First-principles data

SnIn2S (space group I-42d, #122) / r²SCAN+rVV10 / In RMS displacement per axis at 0 K: 0.046 Å / Sn RMS displacement per axis at 0 K: 0.044 Å / S RMS displacement per axis at 0 K: 0.055 Å
PdSbTe (space group P213, #198) / r2SCAN / Pd RMS displacement per axis at 0 K: 0.038 Å / Sb RMS displacement per axis at 0 K: 0.037 Å / Te RMS displacement per axis at 0 K: 0.037 Å
GaCu2LaSr2O7 (space group Ima2, #46) / r2SCAN / Sr RMS displacement per axis at 0 K: 0.041 Å / La RMS displacement per axis at 0 K: 0.032 Å / Cu RMS displacement per axis at 0 K: 0.039 Å / Ga RMS displacement per axis at 0 K: 0.038 Å / O RMS displacement per axis at 0 K: 0.060 Å
PtSbS (space group P213) / r2SCAN / Pt RMS displacement per axis at 0 K: 0.032 Å / Sb RMS displacement per axis at 0 K: 0.034 Å / S RMS displacement per axis at 0 K: 0.051 Å